Simulation summary

Pd3PtAs2 in Cmc2_1, no. 36; r2SCAN; avg. Bader vol. (Pd): 15.9 Å³; avg. Bader vol. (Pt): 18.2 Å³; avg. Bader vol. (As): 14.9 Å³
Rh12Ir3Cu in P4/mmm, no. 123; r2SCAN; avg. Bader vol. (Rh): 13.6 Å³; avg. Bader vol. (Ir): 15.2 Å³; avg. Bader vol. (Cu): 10.6 Å³
Ca2MgPt2Ga3 in Cm, no. 8; r2SCAN; avg. Bader vol. (Ca): 14.0 Å³; avg. Bader vol. (Mg): 8.0 Å³; avg. Bader vol. (Pt): 30.2 Å³; avg. Bader vol. (Ga): 21.0 Å³
WCo2RuP4 in P-6m2, no. 187; r2SCAN; avg. Bader vol. (W): 14.1 Å³; avg. Bader vol. (Co): 9.5 Å³; avg. Bader vol. (Ru): 14.2 Å³; avg. Bader vol. (P): 14.1 Å³
Ta2Co2Rh in P4/mbm; r2SCAN; avg. Bader vol. (Ta): 13.0 Å³; avg. Bader vol. (Co): 12.9 Å³; avg. Bader vol. (Rh): 17.7 Å³
Ti2Ni9Ir in C2/m, no. 12; r2SCAN; avg. Bader vol. (Ti): 8.7 Å³; avg. Bader vol. (Ni): 11.5 Å³; avg. Bader vol. (Ir): 16.8 Å³
Na6OCl4 in R-3c, no. 167; r2SCAN; avg. Bader vol. (Na): 9.5 Å³; avg. Bader vol. (O): 19.4 Å³; avg. Bader vol. (Cl): 37.9 Å³
SrAcAgS3 in Cmcm, no. 63; r2SCAN+rVV10; avg. Bader vol. (Ag): 20.1 Å³; avg. Bader vol. (Sr): 19.8 Å³; avg. Bader vol. (Ac): 23.8 Å³; avg. Bader vol. (S): 30.5 Å³